Calculated properties

formula, space group, theory, result
monoclinic Sr6AlMo3O14, #5, r2SCAN+U and HSE06, C11 240 GPa; C12 104 GPa; C13 89.0 GPa; C22 255 GPa; C23 102 GPa; C33 242 GPa
La3RhIr, C2/m, r²SCAN, C46 3.4 GPa
monoclinic Zn3V2TeO10, #14, r²SCAN, C44 26.5 GPa; C55 26.2 GPa; C66 23.1 GPa; C15 5.3 GPa; C25 5.9 GPa; C35 -3.6 GPa
Co3Ni2, P4/mmm, r²SCAN, C11 441 GPa; C12 58.4 GPa; C13 161 GPa; C33 331 GPa; C44 142 GPa; C66 29.3 GPa